Simulation summary

Formula & Symmetry & Functional & Result \\
\hline
PbAs$_2$O$_6$ & P$\bar{3}$1m, no. 162 & PBEsol & unit-cell volume 115.1 Å³; number of formula units Z 1 \\
LiVF3 & Fddd & r²SCAN+rVV10 & unit-cell volume (Z = 16) 853.6 Å³ \\
AlN & P63/mmc & MEAM (force field) & unit-cell volume (4 atoms) 35.83 Å³ \\
GaSiAs & Imm2, no. 44 & r2SCAN & unit-cell volume (Z = 12) 786.6 Å³ \\
Sr$_3$Ga$_2$O$_6$ & R$\bar{3}$, no. 148 & r²SCAN+rVV10 & unit-cell volume (hexagonal axes, 99 atoms) 1593 Å³ \\
SmPd2Au3 & C222_1 & r2SCAN & unit-cell volume (24 atoms) 448.6 Å³ \\
CuP2O6 & C2/c & r2SCAN & unit-cell volume 518.0 Å³; number of formula units Z 4; volume per atom 14.39 Å³ \\
LiMg2TcN4 & Pnma & r2SCAN & unit-cell volume 407.0 Å³; number of atoms in the cell 32 \\
NiBrCl & R3m & PBE & unit-cell volume (hexagonal axes, 9 atoms) 227.9 Å³; volume per atom 25.32 Å³ \\
Ba$_2$Zn$_4$AlGaSn$_2$ & Amm2, no. 38 & PET-OMat-S (machine-learned potential) & unit-cell volume 494.2 Å³; number of formula units Z 2 \\
Ti$_3$Pt$_2$CuO & Fd$\bar{3}$m, no. 227 & r2SCAN & unit-cell volume (112 atoms) 1504 Å³ \\
ordered BaTe$_{0.5}$Se$_{0.5}$S & Pm, no. 6 & rev-vdW-DF2 & unit-cell volume (6 atoms) 188.5 Å³ \\
ZB gallium arsenide & - & PBEsol & unit-cell volume 181.4 Å³; number of formula units Z 4 \\
SiGeN$_2$F$_2$ & Cmmm, no. 65 & PBE+D3(BJ) & unit-cell volume 122.8 Å³; number of formula units Z 2; volume per atom 10.23 Å³ \\
Ni$_2$AuCuSn$_4$ & P312, no. 149 & r²SCAN+rVV10 & unit-cell volume 442.7 Å³; number of formula units Z 3 \\
Nb$_3$Si(PO$_4$)$_6$ & R3, no. 146 & r2SCAN & unit-cell volume (hexagonal axes) 1376 Å³; number of atoms in the cell 102 \\